Simulation summary

Calculations on electrons in SnSe2 in R-3m with r²SCAN+SOC (remark: The undoped crystal's own electrons and holes change the coefficient by 10 μV/K or more up to 10¹⁸ per cm³ at 600 K and up to 10¹⁹ at 900 K, and the second set's often at heavier doping and lower temperature too. Those values hang on the gap, and on giving electrons and holes the same relaxation time. r2SCAN usually makes a gap too narrow. HSE06 gives these bands a gap of 0.95 eV) yield a Seebeck coefficient α for a doping density of 1e+18/cm³ at 600 K of -396 μV K⁻¹, a Seebeck coefficient α for a doping density of 1e+19/cm³ at 600 K of -354 μV K⁻¹, a Seebeck coefficient α for a doping density of 1e+20/cm³ at 600 K of -171 μV K⁻¹ and a Seebeck coefficient α for a doping density of 1e+21/cm³ at 600 K of -50 μV K⁻¹.

With r²SCAN+SOC, we obtain for positive charge carriers (holes) in CaZnSn in P63/mmc, no. 194 (remark: The undoped crystal's own electrons and holes change the coefficient by 10 μV/K or more up to 10²⁰ per cm³ at 300 K, up to 10²⁰ at 600 K and up to 10²⁰ at 900 K, and the second set's often at heavier doping and lower temperature too. Those values, of which some even have their sign reversed, hang on the overlap, and on giving electrons and holes the same relaxation time. r2SCAN can close a real gap. HSE06 gives these bands no gap) a Seebeck coefficient α for a doping density of 1e+18/cm³ at 600 K of -52 μV K⁻¹, a Seebeck coefficient α for a doping density of 1e+19/cm³ at 600 K of -51 μV K⁻¹, a Seebeck coefficient α for a doping density of 1e+20/cm³ at 600 K of -39 μV K⁻¹ and a Seebeck coefficient α for a doping density of 1e+21/cm³ at 600 K of 47 μV K⁻¹.

Calculations on positive charge carriers (holes) in IrBi2 in P21/c, no. 14 with HSE06+SOC yield a Seebeck coefficient α for a doping density of 1e+18/cm³ at 600 K of 23 μV K⁻¹, a Seebeck coefficient α for a doping density of 1e+19/cm³ at 600 K of 109 μV K⁻¹, a Seebeck coefficient α for a doping density of 1e+20/cm³ at 600 K of 216 μV K⁻¹ and a Seebeck coefficient α for a doping density of 1e+21/cm³ at 600 K of 94 μV K⁻¹.

Calculations on holes in Ba3(BO3)(PO4) in P63mc with r²SCAN+SOC yield a Seebeck coefficient α for a doping density of 1e+18/cm³ at 600 K of 689 μV K⁻¹, a Seebeck coefficient α for a doping density of 1e+19/cm³ at 600 K of 491 μV K⁻¹, a Seebeck coefficient α for a doping density of 1e+20/cm³ at 600 K of 292 μV K⁻¹ and a Seebeck coefficient α for a doping density of 1e+21/cm³ at 600 K of 101 μV K⁻¹.

Calculations on positive charge carriers (holes) in K4GeO4 in P-1, no. 2 with r²SCAN+SOC (remark: The holes are so heavy that they may hop rather than move in bands, which the calculation assumes) yield a Seebeck coefficient α for a doping density of 1e+18/cm³ at 600 K of 810 μV K⁻¹, a Seebeck coefficient α for a doping density of 1e+19/cm³ at 600 K of 612 μV K⁻¹, a Seebeck coefficient α for a doping density of 1e+20/cm³ at 600 K of 413 μV K⁻¹ and a Seebeck coefficient α for a doping density of 1e+21/cm³ at 600 K of 217 μV K⁻¹.

Calculations on electrons in Li3CuO3 in P42/mnm with r²SCAN+SOC yield a Seebeck coefficient α for a doping density of 1e+18/cm³ at 600 K of -723 μV K⁻¹, a Seebeck coefficient α for a doping density of 1e+19/cm³ at 600 K of -525 μV K⁻¹, a Seebeck coefficient α for a doping density of 1e+20/cm³ at 600 K of -329 μV K⁻¹ and a Seebeck coefficient α for a doping density of 1e+21/cm³ at 600 K of -145 μV K⁻¹.

Calculations on conduction electrons in Te2Se in P63mc, no. 186 with r²SCAN+SOC (remark: The undoped crystal's own electrons and holes change the coefficient by 10 μV/K or more up to 10¹⁹ per cm³ at 600 K and up to 10²⁰ at 900 K, and the second set's often at heavier doping and lower temperature too. Those values hang on the gap, and on giving electrons and holes the same relaxation time. r2SCAN usually makes a gap too narrow. HSE06 gives these bands a gap of 0.41 eV) yield a Seebeck coefficient α for a doping density of 1e+18/cm³ at 600 K of -103 μV K⁻¹, a Seebeck coefficient α for a doping density of 1e+19/cm³ at 600 K of -229 μV K⁻¹, a Seebeck coefficient α for a doping density of 1e+20/cm³ at 600 K of -148 μV K⁻¹ and a Seebeck coefficient α for a doping density of 1e+21/cm³ at 600 K of -52 μV K⁻¹.

With HSE06+SOC, we obtain for conduction electrons in TaP in I41md, no. 109 a Seebeck coefficient α for a doping density of 1e+18/cm³ at 600 K of -11 μV K⁻¹, a Seebeck coefficient α for a doping density of 1e+19/cm³ at 600 K of -16 μV K⁻¹, a Seebeck coefficient α for a doping density of 1e+20/cm³ at 600 K of -65 μV K⁻¹ and a Seebeck coefficient α for a doping density of 1e+21/cm³ at 600 K of -91 μV K⁻¹.

With HSE06+SOC, we obtain for electrons in SrSiTeO6 in P312 a Seebeck coefficient α for a doping density of 1e+18/cm³ at 600 K of -508 μV K⁻¹, a Seebeck coefficient α for a doping density of 1e+19/cm³ at 600 K of -312 μV K⁻¹ and a Seebeck coefficient α for a doping density of 1e+20/cm³ at 600 K of -136 μV K⁻¹.

Calculations on positive charge carriers (holes) in Sr4SnSe5 in I4, no. 79 with r²SCAN+SOC yield a Seebeck coefficient α for a doping density of 1e+18/cm³ at 600 K of 658 μV K⁻¹, a Seebeck coefficient α for a doping density of 1e+19/cm³ at 600 K of 460 μV K⁻¹, a Seebeck coefficient α for a doping density of 1e+20/cm³ at 600 K of 260 μV K⁻¹ and a Seebeck coefficient α for a doping density of 1e+21/cm³ at 600 K of 47 μV K⁻¹.

With r²SCAN+SOC, we obtain for conduction electrons in Cu2WSe4 in P-42m, no. 111 (remark: The undoped crystal's own electrons and holes change the coefficient by 10 μV/K or more up to 10¹⁸ per cm³ at 900 K, and the second set's often at heavier doping and lower temperature too. Those values hang on the gap, and on giving electrons and holes the same relaxation time. r2SCAN usually makes a gap too narrow. HSE06 gives these bands a gap of 1.59 eV) a Seebeck coefficient α for a doping density of 1e+18/cm³ at 600 K of -650 μV K⁻¹, a Seebeck coefficient α for a doping density of 1e+19/cm³ at 600 K of -452 μV K⁻¹, a Seebeck coefficient α for a doping density of 1e+20/cm³ at 600 K of -257 μV K⁻¹ and a Seebeck coefficient α for a doping density of 1e+21/cm³ at 600 K of -92 μV K⁻¹.

With HSE06+SOC, we obtain for electrons in MgNb4O10 in P1 a Seebeck coefficient α for a doping density of 1e+18/cm³ at 600 K of -681 μV K⁻¹, a Seebeck coefficient α for a doping density of 1e+19/cm³ at 600 K of -483 μV K⁻¹, a Seebeck coefficient α for a doping density of 1e+20/cm³ at 600 K of -286 μV K⁻¹ and a Seebeck coefficient α for a doping density of 1e+21/cm³ at 600 K of -104 μV K⁻¹.

Calculations on conduction electrons in hexagonal ZnTiO3 with HSE06+SOC yield a Seebeck coefficient α for a doping density of 1e+18/cm³ at 600 K of -844 μV K⁻¹, a Seebeck coefficient α for a doping density of 1e+19/cm³ at 600 K of -646 μV K⁻¹, a Seebeck coefficient α for a doping density of 1e+20/cm³ at 600 K of -447 μV K⁻¹ and a Seebeck coefficient α for a doping density of 1e+21/cm³ at 600 K of -247 μV K⁻¹.

Calculations on electrons in SmIrSi3 in I4mm with r²SCAN+SOC (remark: The undoped crystal's own electrons and holes change the coefficient by 10 μV/K or more up to 10²¹ per cm³ at 300 K, up to 10²¹ at 600 K and up to 10²¹ at 900 K, and the second set's often at heavier doping and lower temperature too. Those values, of which some even have their sign reversed, hang on the overlap, and on giving electrons and holes the same relaxation time. In the DFT code and without spin-orbit coupling, HSE06 gives these bands no gap) yield a Seebeck coefficient α for a doping density of 1e+18/cm³ at 600 K of 4 μV K⁻¹, a Seebeck coefficient α for a doping density of 1e+19/cm³ at 600 K of 4 μV K⁻¹, a Seebeck coefficient α for a doping density of 1e+20/cm³ at 600 K of 4 μV K⁻¹ and a Seebeck coefficient α for a doping density of 1e+21/cm³ at 600 K of 2 μV K⁻¹.

With HSE06+SOC, we obtain for positive charge carriers (holes) in Ag2InBSe4 in I-4, no. 82 a Seebeck coefficient α for a doping density of 1e+18/cm³ at 600 K of 724 μV K⁻¹, a Seebeck coefficient α for a doping density of 1e+19/cm³ at 600 K of 526 μV K⁻¹, a Seebeck coefficient α for a doping density of 1e+20/cm³ at 600 K of 330 μV K⁻¹ and a Seebeck coefficient α for a doping density of 1e+21/cm³ at 600 K of 148 μV K⁻¹.

Calculations on electrons in Bi14O16(SeO4)5 in C2 with HSE06 yield a Seebeck coefficient α for a doping density of 1e+18/cm³ at 600 K of -567 μV K⁻¹, a Seebeck coefficient α for a doping density of 1e+19/cm³ at 600 K of -370 μV K⁻¹, a Seebeck coefficient α for a doping density of 1e+20/cm³ at 600 K of -180 μV K⁻¹ and a Seebeck coefficient α for a doping density of 1e+21/cm³ at 600 K of -31 μV K⁻¹.

Calculations on positive charge carriers (holes) in Bi3O3(AsO4) in R3m, no. 160 with r²SCAN+SOC yield a Seebeck coefficient α for a doping density of 1e+18/cm³ at 600 K of 787 μV K⁻¹, a Seebeck coefficient α for a doping density of 1e+19/cm³ at 600 K of 589 μV K⁻¹, a Seebeck coefficient α for a doping density of 1e+20/cm³ at 600 K of 390 μV K⁻¹ and a Seebeck coefficient α for a doping density of 1e+21/cm³ at 600 K of 192 μV K⁻¹.

Calculations on holes in CsH2AsO4 in Fdd2 with HSE06+SOC (remark: The holes are so heavy that they may hop rather than move in bands, which the calculation assumes) yield a Seebeck coefficient α for a doping density of 1e+18/cm³ at 600 K of 823 μV K⁻¹, a Seebeck coefficient α for a doping density of 1e+19/cm³ at 600 K of 624 μV K⁻¹, a Seebeck coefficient α for a doping density of 1e+20/cm³ at 600 K of 426 μV K⁻¹ and a Seebeck coefficient α for a doping density of 1e+21/cm³ at 600 K of 228 μV K⁻¹.

With r²SCAN+SOC, we obtain for positive charge carriers (holes) in monoclinic CsHSO4 (remark: The holes are so heavy that they may hop rather than move in bands, which the calculation assumes) a Seebeck coefficient α for a doping density of 1e+18/cm³ at 600 K of 846 μV K⁻¹, a Seebeck coefficient α for a doping density of 1e+19/cm³ at 600 K of 648 μV K⁻¹, a Seebeck coefficient α for a doping density of 1e+20/cm³ at 600 K of 449 μV K⁻¹ and a Seebeck coefficient α for a doping density of 1e+21/cm³ at 600 K of 250 μV K⁻¹.

Calculations on conduction electrons in Ba2LaAuO6 in Fm-3m, no. 225 with HSE06+SOC yield a Seebeck coefficient α for a doping density of 1e+18/cm³ at 600 K of -682 μV K⁻¹, a Seebeck coefficient α for a doping density of 1e+19/cm³ at 600 K of -484 μV K⁻¹, a Seebeck coefficient α for a doping density of 1e+20/cm³ at 600 K of -286 μV K⁻¹ and a Seebeck coefficient α for a doping density of 1e+21/cm³ at 600 K of -94 μV K⁻¹.

Calculations on positive charge carriers (holes) in GeS in P4/nmm, no. 129 with r²SCAN+SOC (remark: The undoped crystal's own electrons and holes change the coefficient by 10 μV/K or more up to 10¹⁸ per cm³ at 900 K, and the second set's often at heavier doping and lower temperature too. Those values hang on the gap, and on giving electrons and holes the same relaxation time. r2SCAN usually makes a gap too narrow. HSE06 gives these bands a gap of 1.13 eV) yield a Seebeck coefficient α for a doping density of 1e+18/cm³ at 600 K of 552 μV K⁻¹, a Seebeck coefficient α for a doping density of 1e+19/cm³ at 600 K of 359 μV K⁻¹, a Seebeck coefficient α for a doping density of 1e+20/cm³ at 600 K of 198 μV K⁻¹ and a Seebeck coefficient α for a doping density of 1e+21/cm³ at 600 K of 81 μV K⁻¹.

With HSE06+SOC, we obtain for electrons in AgSO3F in P21 a Seebeck coefficient α for a doping density of 1e+18/cm³ at 600 K of -503 μV K⁻¹, a Seebeck coefficient α for a doping density of 1e+19/cm³ at 600 K of -307 μV K⁻¹ and a Seebeck coefficient α for a doping density of 1e+20/cm³ at 600 K of -130 μV K⁻¹.

Calculations on positive charge carriers (holes) in ordered W0.75Mo0.25SeS in P3m1, no. 156 with HSE06+SOC yield a Seebeck coefficient α for a doping density of 1e+18/cm³ at 600 K of 479 μV K⁻¹, a Seebeck coefficient α for a doping density of 1e+19/cm³ at 600 K of 283 μV K⁻¹, a Seebeck coefficient α for a doping density of 1e+20/cm³ at 600 K of 117 μV K⁻¹ and a Seebeck coefficient α for a doping density of 1e+21/cm³ at 600 K of 59 μV K⁻¹.

Calculations on conduction electrons in L12 YAl3 in Pm-3m, no. 221 with r²SCAN+SOC (remark: The undoped crystal's own electrons and holes change the coefficient by 10 μV/K or more up to 10²¹ per cm³ at 300 K, up to 10²¹ at 600 K and up to 10²¹ at 900 K, and the second set's often at heavier doping and lower temperature too. Those values hang on the overlap, and on giving electrons and holes the same relaxation time. r2SCAN can close a real gap. HSE06 gives these bands no gap) yield a Seebeck coefficient α for a doping density of 1e+18/cm³ at 600 K of 0 μV K⁻¹, a Seebeck coefficient α for a doping density of 1e+19/cm³ at 600 K of 0 μV K⁻¹, a Seebeck coefficient α for a doping density of 1e+20/cm³ at 600 K of 0 μV K⁻¹ and a Seebeck coefficient α for a doping density of 1e+21/cm³ at 600 K of 0 μV K⁻¹.